{"compound": "TmMn2", "space_group": "P63/mmc", "method": "DFT-r2SCAN", "cell volume V (12 atoms) [Å³]": 230.6}